Calculated properties

DFT (r2SCAN) gives Hf5P6 (C2/m) a unit cell volume (22 atoms) of 422.8 Å³.

DFT (r2SCAN) gives zirconium iron phosphide (Zr6FeP2) (P-62m) a unit cell volume of 168.7 Å³ and a number of formula units Z of 1.

r2SCAN+rVV10 gives francium potassium yttrium chloride (Fr2KYCl6) (I4/m) a unit cell volume of 684.0 Å³ and a number of formula units Z of 2.

SevenNet-l3i5 (machine-learned potential) gives barium yttrium selenide (BaY2Se3) (C2/m) a conventional cell volume (12 atoms) of 331.4 Å³ and a volume per atom of 27.62 Å³.

optB88-vdW predicts that LuCuS2 (P-421m) (remark: doubtful: the cell isn't fully relaxed) has a volume of the conventional unit cell (Z = 2) of 156.4 Å³.

DFT (PBE) gives gallium aluminum phosphide (GaAl2P3) (I-4m2) a unit cell volume of 252.7 Å³ and a number of atoms in the cell of 12.

DFT (PBEsol) gives the La-Pt-Ni-Pd compound La2Pt8NiPd (P6/mmm) a conventional cell volume (24 atoms) of 426.6 Å³.

DFT (PBEsol) gives the W-Co-Cu compound W4CoCu (R-3m) a conventional cell volume (hexagonal axes, 18 atoms) of 282.3 Å³.

DFT (PBE) gives tungsten diboride (WB2) (Imma) a cell volume V (Z = 4) of 106.7 Å³ and a volume per atom of 8.890 Å³.

PBEsol+D3 gives BSbO4 (P6422) a conventional cell volume (Z = 3) of 262.0 Å³ and a volume per atom of 14.56 Å³.

DFT (PBEsol) gives α-CTa2 a cell volume of 40.89 Å³ and a number of formula units Z of 1.

r2SCAN+rVV10 predicts that barium magnesium telluride (BaMgTe2) (Fdd2) has a volume of the conventional unit cell (Z = 8) of 1196 Å³.

DFT (r2SCAN) gives CaAgSe2 (Cm) a unit cell volume of 4088 Å³ and a number of formula units Z of 40.

DFT (r2SCAN) predicts that bismuth oxide (Bi2O3) (P-421c) has a unit-cell volume (Z = 4) of 347.4 Å³ and a volume per atom of 17.37 Å³.

r2SCAN+D3 predicts that chalcopyrite silver indium selenide (I-42d) has a volume of the unit cell (Z = 4) of 441.8 Å³ and a volume per atom of 27.61 Å³.

r2SCAN+D3 gives cesium gadolinium cadmium selenide (CsGdCdSe3) (Cmcm) a unit-cell volume of 757.2 Å³, a number of formula units Z of 4 and a volume per atom of 31.55 Å³.

DFT (r2SCAN) gives Ba2CaCrO6 (Fm-3m) a cell volume (Z = 4) of 552.8 Å³.

DFT (PBEsol) gives GeSiO4 (C2221) a unit cell volume of 351.3 Å³, a number of atoms in the cell of 24 and a volume per atom of 14.64 Å³.

r2SCAN+rVV10 gives sodium aluminum telluride (Na3AlTe3) (P21/c) a cell volume (28 atoms) of 855.4 Å³.

hybrid DFT (HSE06) gives cesium magnesium chloride (Cs3Mg2Cl7) (I4/mmm) a unit cell volume (Z = 2) of 712.1 Å³.

hybrid DFT (HSE06) predicts that Ga3AlP3As (Pmm2) has a cell volume (16 atoms) of 336.4 Å³.

DFT (PBEsol) predicts that barium vanadium fluoride (BaV2F6) (P-31m) (remark: not the ground state) has a unit cell volume (Z = 1) of 142.8 Å³ and a volume per atom of 15.87 Å³.

DFT (PBE) gives indium gallium phosphide (In2GaP3) (P3m1) a unit-cell volume (Z = 2) of 294.9 Å³ and a volume per atom of 24.58 Å³.

r2SCAN+U gives Fe5(PO4)4 (P-1) a unit-cell volume of 304.8 Å³ and a number of formula units Z of 1.

DFT (PBEsol) gives AlInB10As12 (Cm) a volume of the unit cell of 738.1 Å³ and a number of atoms in the cell of 48.

MACE-MPA-0 (machine-learned potential) predicts that chalcopyrite lithium indium diselenide has a unit-cell volume of 430.9 Å³ and a number of atoms in the cell of 16.

DFT (PBEsol) predicts that rubidium copper manganese telluride (RbCuMnTe2) (F222) has a conventional cell volume of 551.6 Å³ and a number of atoms in the cell of 20.

DFT (PBEsol) predicts that AlBP2 (P-4m2) has a unit-cell volume (Z = 1) of 62.82 Å³.

DFT (r2SCAN) gives AuAg2CuIn12 (Pmm2) a cell volume of 391.6 Å³ and a number of formula units Z of 1.

DFT (PBEsol) gives Ge (Ia-3) a cell volume of 335.4 Å³, a number of atoms in the cell of 16 and a volume per atom of 20.96 Å³.

r2SCAN+rVV10 predicts that KNaCuBr3 (P21/m) has a unit cell volume of 331.7 Å³ and a number of atoms in the cell of 12.

DFT (PBE) gives the Eu-Ir-Bi compound EuIrBi (Pnma) a cell volume V of 291.0 Å³ and a number of formula units Z of 4.